Calculated properties

At the AM05 level, La$_{3}$BiIn$_{4}$O$_{12}$ (Pm) (remark: doubtful: it includes the strain energy of another functional's geometry) shows a mixing enthalpy with respect to Pnma LaInO$_{3}$ and Pnma BiInO$_{3}$ of 1.682 meV per atom.